* BaSr3O4 (Cmmm): r2SCAN strongest infrared line 167 cm-1, strongest infrared line's intensity 1170 km/mol, total infrared intensity 5299 km/mol, highest polar longitudinal frequency 456 cm-1
* La2AuGa3Al4 (P-4m2): r2SCAN resistivity times mean free path along worst axis 84.1 ×10⁻¹⁶ Ω m²
* Sr3Ga2Ge2 (C2/m): r2SCAN wavelength (dip in reflectance) 600 nm, reflectance (dip in reflectance) 39 %
* Ba2In3Sn4 (Cmce): r2SCAN mean Bader basin volume (Ba) 28.8 Å³, mean Bader basin volume (In) 27.0 Å³, mean Bader basin volume (Sn) 34.2 Å³
* hexagonal Ti2AlC(0001) on a cubic Pd13Te3(111) substrate: r²SCAN+rVV10 work of separation 4.65 J/m², shortest distance across 2.61 Å, contact potential 0.11 eV
* C13H13NO2S (P21): r²SCAN+rVV10 bulk modulus 12 GPa
* Fe2Sc2O7 (Fd-3m): r²SCAN+U elastic constant (C11) 362 GPa, elastic constant (C12) 126 GPa, elastic constant (C44) 50.6 GPa
* Pd4Pt2Au3 (C2/m): r2SCAN mean Bader basin volume (Pd) 14.8 Å³, mean Bader basin volume (Pt) 16.7 Å³, mean Bader basin volume (Au) 16.7 Å³
* scandium tantalate (ScTaO4) (P21/c): r2SCAN bulk modulus 213 GPa
* ZnBeSe2 (Pna21): r2SCAN quadrupole coupling size (Be) 0.030 MHz, highest NQR line (Be) 0.015 MHz
* rock-salt TiN (Fm-3m), (110) surface, ending in half a plane of TiN over TiN: r2SCAN outer atoms move out from slab middle (Ti) -0.25 Å, outer atoms move out from slab middle (N) -0.06 Å
* Sc3Rh7As4 (C2/m): r2SCAN colour CIELAB (L*) 78, colour CIELAB (a*) 0.00, colour CIELAB (b*) 3, colour CIELAB (C*) 3
* hexagonal InN(10-10) with a monoclinic AlGa3N4(010) [wurtzite (11-20)] overlayer: r²SCAN+rVV10 with HSE06 band edges valence offset (film less substrate) -0.92 eV, conduction offset (film less substrate) 2.13 eV
* Co3NiB4 (Pm): r2SCAN elastic constant (C46) 7.3 GPa
* Ca2NiTeO6 (P21/c), at 600 K: r²SCAN+U lattice thermal conductivity 3.0 W/(m K), isotopically pure lattice thermal conductivity 3.0 W/(m K), lattice thermal conductivity in 100 nm grains 2.6 W/(m K), lattice thermal diffusivity 0.90 mm²/s, isochoric heat capacity 3.31 MJ/(m³ K), heat capacity weighted anharmonic linewidth percent of frequency 4.5
* WMo3Te6Se2 (P-6m2): r²SCAN+rVV10 bulk over shear modulus 1.34, longitudinal sound speed 3.27 km/s, transverse sound speed 2.00 km/s, mean sound speed 2.21 km/s, Debye temperature 227 K, minimum lattice thermal conductivity 0.48 W/(m K)